D022 TaAl3 (space group I4/mmm), -2.4% biaxial strain in the (110) plane by EAM (force field) => lowest zone-center optical phonon frequency (negative if imaginary) 117.3 cm-1
CsCl-type cobalt monoaluminide by DFT (PBEsol) => ρ 6.344 g/cc, nearest-neighbor distance averaged over all atoms 2.444 Å, length of lattice vector a 2.823 Å, average distance between Co and its 8 nearest neighbours 2.444 Å [measured: density = 6.07 g/cm³ (pycnometric), a = 2.854 Å (β)]